DFT results

r2SCAN predicts that Mg2OSe in Pmmn, orthorhombic has a calculated lowest direct bandgap of 3.39 eV.

HSE06 predicts that WO3 in Pm, monoclinic has a calculated lowest direct bandgap of 4.07 eV, a calculated band gap in the presence of spin-orbit coupling of 3.93 eV and a calculated minimum direct band gap with spin-orbit coupling of 3.96 eV. As measured, WO3 (P21/c) has a smallest direct gap of 3.5 eV (direct optical gap, photoelectrochemical) and a band gap of 2.6 eV (n-type).

HSE06 gives MoDy2O5 in P4/m, tetragonal (remark: 4f levels left out) a calculated lowest direct bandgap of 1.52 eV.

HSE06 predicts that SnAg2Te2Se in Cmc21, orthorhombic has a calculated lowest direct bandgap of 0.54 eV.

HSE06 gives Ce4B4At5 in C2/m, monoclinic a calculated lowest direct bandgap of 0.43 eV.

HSE06 predicts that AcCe2K3Se6 in C2/m, monoclinic has a calculated lowest direct bandgap of 3.31 eV.

HSE06 predicts that TbCs3F6 in Fm-3m, cubic (remark: 4f levels left out) has a calculated lowest direct bandgap of 7.75 eV.

r2SCAN+rVV10 predicts that Zr(SO4)2·4H2O in Fddd has a calculated lowest direct bandgap of 4.58 eV.

HSE06 gives BaAs2O6 in C2/c a calculated lowest direct bandgap of 4.97 eV and a calculated band gap in the presence of spin-orbit coupling of 4.97 eV.

HSE06 predicts that CuLaO2 in P63/mmc, hexagonal has a calculated lowest direct bandgap of 3.93 eV and a calculated band gap in the presence of spin-orbit coupling of 3.76 eV.

HSE06 gives MnIn2GaO6 in P1 a calculated lowest direct bandgap of 2.89 eV.

HSE06 gives GaZnAgTe3 in C2221, orthorhombic a calculated lowest direct bandgap of 1.39 eV and a calculated band gap in the presence of spin-orbit coupling of 1.13 eV.